Calculated properties

Calculations on Ga₂Al₃N₃P₂ (R3m) with optPBE-vdW yield a unit cell volume (hexagonal axes, 30 atoms) of 440.0 Å³.
Calculations on GdAg₂Si₂ (I4/mmm) with PET-OMat-S (machine-learned potential) yield a volume of the unit cell of 188.3 Å³ and a number of atoms in the cell of 10.
With DFT-r2SCAN, we obtain for β-zinc molybdenum oxide a unit-cell volume (Z = 2) of 131.2 Å³.
Calculations on NbSnS₂Se₂ (P3̄m1) with vdW-DF3-opt1 yield a conventional cell volume (6 atoms) of 131.3 Å³.
Calculations on Ge (germanium) (C2/m) with Tersoff (force field) yield a cell volume of 383.4 Å³ and a number of atoms in the cell of 16.
With DFT-r2SCAN, we obtain for Sc₃Au₂AlZn₃ (Cm) a volume of the unit cell of 319.2 Å³ and a number of formula units Z of 2.
With DFT-r2SCAN, we obtain for Fe₂PdSn (Cmcm) a conventional cell volume (Z = 4) of 241.0 Å³.
Calculations on ZrNb₂PdSi₄ (Pm) with DFT-PBEsol yield a volume of the conventional unit cell of 123.6 Å³ and a number of atoms in the cell of 8.